GGA-PBEsol run on TiMoSi [#189] finished: cell volume (9 atoms) = 132.6 Å³
GGA-PBEsol run on MgZn3Se4 [#215] finished: cell volume = 186.5 Å³, number of formula units Z = 1
SevenNet-l3i5 (machine-learned potential) run on CrFe5Al4 [P4/mmm] finished: cell volume (Z = 1) = 116.7 Å³
r²SCAN run on defect chalcopyrite zinc indium telluride finished: cell volume (14 atoms) = 480.9 Å³
GGA-PBE run on Sc2AlGaP4 [#123] finished: cell volume = 145.7 Å³, number of formula units Z = 1
GGA-PBEsol run on Ge2Sn2SSe3 [#25] finished: cell volume = 186.5 Å³, number of formula units Z = 1
GGA-PBEsol run on ScNiC2 [#129] finished: cell volume = 79.72 Å³, number of atoms in the cell = 8, volume per atom = 9.965 Å³
GGA-PBEsol run on titanium disilicide [#225] finished: cell volume = 203.1 Å³, number of formula units Z = 4
r²SCAN run on Zn4N2BrCl [#4] finished: cell volume = 279.8 Å³, number of formula units Z = 2, volume per atom = 17.49 Å³
GGA-PBEsol run on MgAuIn [F-43m] finished: cell volume (12 atoms) = 264.7 Å³, volume per atom = 22.06 Å³
MACE-MPA-0 (machine-learned potential) run on Cd5ZnP2BiAs [#38] finished: cell volume = 544.2 Å³, number of atoms in the cell = 20
GGA-PBE run on cubic zirconium monocarbide finished: cell volume (Z = 4) = 104.5 Å³
r2SCAN+rVV10 run on Zn7CoTe8 [#115] finished: cell volume (Z = 1) = 445.1 Å³
r2SCAN+rVV10 run on Ti2PTe2 [#166] finished: cell volume (hexagonal axes, Z = 3) = 331.8 Å³
MACE-MPA-0 (machine-learned potential) run on Hf7TiMo2Ir6 [#5] finished: cell volume = 551.8 Å³, number of formula units Z = 2
r2SCAN+U run on Sr5Co2Fe2O11 [#71] finished: cell volume (40 atoms) = 532.8 Å³